Simulation summary

ordered Lu2S2Te0.5Se0.5 (space group C2/m) by HISS => volume 27 Å³ per atom
Au2 Mg1 Nb1 (space group P4/mmm) by DFT (r2SCAN) => states at the Fermi level 0.66 per eV per atom
Ga4Te5Se (space group P1) by DFT-PBEsol => formation energy -0.3 eV per atom
Cu1 Rh3 Y4 (space group P4/mmm) by DFT (r2SCAN) => mean interband ε2 from 800 to 2500 nm 31
H5 In1 O7 P2 (space group P63mc) by r²SCAN+rVV10 => electron density of states mass 0.70 m_e, effective density of conduction states at 300 K 1.5e+19 per cm³, distance to the next conduction band 0.07 eV, hole mass 2.8 m_e, hole density of states mass 4.9 m_e, effective density of valence states at 300 K 2.7e+20 per cm³
W3B (space group Cmcm), (021) surface by DFT (r2SCAN) => work function 4.8 eV
K4SnSb2F14 (space group P-1) by hybrid DFT (HSE06) => calculated band gap 5.7 eV
C19H13Cl2NO2S (space group P-1) by r²SCAN+rVV10 => mean Bader basin volume (C) 9.5 Å³, mean Bader basin volume (H) 6.3 Å³, mean Bader basin volume (O) 19.0 Å³, mean Bader basin volume (N) 11.7 Å³, mean Bader basin volume (S) 27.1 Å³, mean Bader basin volume (Cl) 28.0 Å³